Bi2NbO4(AsO4) in I-4, no. 82 by r²SCAN -> unit cell volume 313.7 Å³, number of atoms in the cell 24, volume per atom 13.07 Å³
ZrCu2Zn in P63/mmc by r²SCAN -> unit cell volume (8 atoms) 120.4 Å³
GeBiSb3Te7 in P3m1 by rev-vdW-DF2 -> volume of the unit cell 384.5 Å³, number of formula units Z 1, volume per atom 32.04 Å³
Sn3PbO8 in Pm, no. 6 by r²SCAN -> unit cell volume 145.3 Å³, number of formula units Z 1, volume per atom 12.11 Å³
Pb2ZnO2Cl2 in C2/m, no. 12 by rVV10+U -> unit cell volume 288.4 Å³, number of formula units Z 2
Mn6Fe7 in R-3m, no. 166 by r²SCAN -> volume of the unit cell (hexagonal axes) 501.9 Å³, number of formula units Z 3
Ga2S2Te in I41md by PBEsol -> unit-cell volume 509.6 Å³, number of formula units Z 4
Pb3SnSe3I2 in P3m1, no. 156 by r2SCAN+rVV10 -> volume of the unit cell (Z = 1) 292.9 Å³, volume per atom 32.54 Å³
LaPtPdIn in P-6m2, no. 187 by r²SCAN -> cell volume V (8 atoms) 176.6 Å³, volume per atom 22.08 Å³
Ca2AgSb in Fm-3m, no. 225 by r²SCAN -> unit cell volume 428.3 Å³, number of atoms in the cell 16
Ca2TaIr3 in P6_3/mmc, no. 194 by r²SCAN -> unit cell volume 222.8 Å³, number of atoms in the cell 12, volume per atom 18.57 Å³
Mg3InSc4Ni2 in Amm2, no. 38 by HSE12s -> volume of the conventional unit cell (20 atoms) 400.4 Å³